r2SCAN predicts that YIrH3 in Cmcm has an ε2^inter(3 eV) of 11 and an ε2^inter(5 eV) of 7.0.